Computed values

Q: What does r2SCAN+rVV10 give for a platinum(001)/rutile-type titanium dioxide (100) stack (remark: this method failed a lab check: a work of adhesion's change between two substrates)?
A: The W_sep is 0.87 J m-2, the work of adhesion (capped at twice the metal surface energy) is 0.87 J m-2 and the contact angle θ is 131 deg.

Q: What does r2SCAN+rVV10 give for bilayer AgCN2H3?
A: The work of separation W_sep is 0.365 J m-2, the ks is 16.6 GPa/nm and the vertical separation Δz from the lower layer's top atom to the upper layer's bottom atom is 1.790 Å.

Q: What does r2SCAN+rVV10 give for Pm-3m Ti3AlN(110) on Pm-3m HoRh(110)?
A: The W_sep is 3.26 J m-2, the minimum atom–atom distance between film and substrate is 2.47 Å and the contact potential is -0.285 eV.

Task: estimate the r2SCAN+rVV10 result for monoclinic hafnium oxide (10-1) with a hexagonal boron nitride (0001) overlayer.
Answer: W_sep 0.503 J m-2, minimum atom–atom distance between film and substrate 1.53 Å and interface dipole potential step ΔV 0.678 eV

Q: What does r2SCAN+rVV10 give for tetragonal Mg2NF(101) with a rhombohedral Bi2Te2Se(0001) overlayer?
A: The W_sep is 0.34 J m-2 and the minimum atom–atom distance between film and substrate is 3.08 Å.

Q: What does r2SCAN+rVV10 give for tetragonal magnesium silicon arsenide (110) with a monoclinic scandium disilicate (010) overlayer?
A: The W_sep is 0.87 J m-2, the minimum atom–atom distance between film and substrate is 1.99 Å and the interface dipole potential step ΔV is -1.86 eV.

Q: What does r2SCAN+rVV10 give for cubic zinc telluride (110) with an orthorhombic lanthanum yttrium oxide (001) overlayer?
A: The W_sep is 1.22 J m-2, the minimum atom–atom distance between film and substrate is 1.94 Å and the interface dipole potential step ΔV is -1.61 eV.

Task: estimate the r2SCAN+rVV10 result for orthorhombic gadolinium orthogallate (001) with a cubic zinc sulfide (110) overlayer, fit 2.
Answer: W_sep 1.37 J m-2, minimum atom–atom distance between film and substrate 1.98 Å and interface dipole potential step ΔV 0.962 eV

Task: estimate the r2SCAN+rVV10 result for hexagonal lanthanum(0001) with a cubic zirconium nitride (100) overlayer.
Answer: W_sep 1.91 J m-2, minimum atom–atom distance between film and substrate 2.63 Å and contact potential -1.13 eV

Task: estimate the r2SCAN+rVV10 result for cubic BaNbO3(111) with a cubic aluminum(111) overlayer, fit 3.
Answer: W_sep 2.33 J m-2, minimum atom–atom distance between film and substrate 2.67 Å and contact potential -0.0481 eV

Q: What does r2SCAN+rVV10 give for hexagonal barium nickelate (10-10) with a cubic TaIr3(111) overlayer (remark: this method failed a lab check: work of separation)?
A: The W_sep is 1.85 J m-2.

Task: estimate the r2SCAN+rVV10 result for cubic lead selenide (110) with a tetragonal dimolybdenum boride (101) overlayer (remark: this method failed a lab check: work of separation).
Answer: W_sep 2.12 J m-2